First-principles data

[r2SCAN0] CsBeF₃ [Ama2, #40]: net spin moment = 0.00 Bohr magnetons per atom
[r2SCAN] WRe₂O₆ [Pbcn, #60]: net spin moment = 0.00 Bohr magnetons per atom
[r2SCAN] Sc₂OsPb [P4/mmm, #123]: net spin moment = 0.00 Bohr magnetons per atom
[PBEsol] V₄CoGe₃ [P-31m, #162] (remark: the magnetic order is undecided): net spin moment = 0.00 Bohr magnetons per atom
[r2SCAN] Si₂ON₂ [R3, #146]: net spin moment = 0.00 Bohr magnetons per atom
[r2SCAN] KCuZrSe3 [Cmcm]: net spin moment = 0.00 Bohr magnetons per atom
[r2SCAN] pyrite-type NiP₂: net spin moment = 0.00 Bohr magnetons per atom
[HSE06] LiSr₂PdH₅ [P4/mmm, #123]: net spin moment = 0.00 Bohr magnetons per atom
[PBEsol] ScPt2Al [P63/mmc]: net spin moment = 0.00 Bohr magnetons per atom
[r2SCAN] Rb2FeVO5 [P21]: net spin moment = 0.00 Bohr magnetons per atom
[PBE] FeCo2CSn [P4/mmm]: net spin moment = 0.52 Bohr magnetons per atom
[r2SCAN] ZrTi₂N [Imma, #74]: net spin moment = 0.00 Bohr magnetons per atom
[PBE] Ti₇O₁₂ [P-6, #174]: net spin moment = 0.00 Bohr magnetons per atom
[r2SCAN] NaZnNb₃O₉ [R-3, #148]: net spin moment = 0.00 Bohr magnetons per atom
[r2SCAN+rVV10] K₂Nb₃Br₉ [C2/m, #12]: net spin moment = 0.00 Bohr magnetons per atom
[r2SCAN] MgCu2-type CeOs₂: net spin moment = 0.00 Bohr magnetons per atom
[r2SCAN] Li₅OBr₃ [P4/mmm, #123]: net spin moment = 0.00 Bohr magnetons per atom
[PBE] V₇S₈ [P-3m1, #164]: net spin moment = 0.07 Bohr magnetons per atom
[r2SCAN] Ba₄CoTi₃O₁₁ [P4/mmm, #123]: net spin moment = 0.00 Bohr magnetons per atom
[PBE] Er₂RhGe₂ [C2/m, #12] (remark: 4f moments left out): net spin moment = 0.00 Bohr magnetons per atom
[r2SCAN] Rh₃HgPb₂ [P6/mmm, #191]: net spin moment = 0.00 Bohr magnetons per atom
[r2SCAN] Rb2KAgO2 [Ibam]: net spin moment = 0.00 Bohr magnetons per atom
[r2SCAN+rVV10] KSr₂SbTe₄ [C2/m, #12]: net spin moment = 0.00 Bohr magnetons per atom
[HSE06+D3] CaI₂ [P-3m1, #164]: net spin moment = 0.00 Bohr magnetons per atom
[r2SCAN] MnCuZn [I4mm, #107]: net spin moment = 0.00 Bohr magnetons per atom
[r2SCAN] cubic double perovskite Sr₂CrNbO₆: net spin moment = 0.00 Bohr magnetons per atom
[r2SCAN+rVV10] HfNb₂Te₂ [P4/mmm, #123]: net spin moment = 0.00 Bohr magnetons per atom
[r2SCAN+rVV10] Ba(OH)₂·H₂O [Pmc2₁, #26]: net spin moment = 0.00 Bohr magnetons per atom
[r2SCAN] MoTc₂Al [Fm-3m, #225]: net spin moment = 0.00 Bohr magnetons per atom
[r2SCAN+rVV10] MnCrOCl₅ [P1, #1]: net spin moment = 0.00 Bohr magnetons per atom
[PBE] NaVO₂F₂ [P2₁, #4]: net spin moment = 0.00 Bohr magnetons per atom
[r2SCAN] Fe4Co5Ga [P63/mmc]: net spin moment = 2.00 Bohr magnetons per atom